First-principles data

With HSE, we obtain for MgCdCr4Se8 (space group F-43m) a calculated energy gap of 1.34 eV.
With GGA-PBEsol, we obtain for orthorhombic MoZrHf₂Si₂ (space group No. 42) a ΔEf of -0.67 eV per atom.
Calculations on trigonal VInF₆ (space group No. 163) with r²SCAN+U yield an electron effective mass along the c axis of 11 m_0.
Calculations on NiZr2Se4 (space group Cm) with r²SCAN yield an intensity reflection coefficient at 450 nm of 35 %, an intensity reflection coefficient at 550 nm of 36 %, an intensity reflection coefficient at 633 nm of 36 % and an intensity reflection coefficient at 650 nm of 36 %.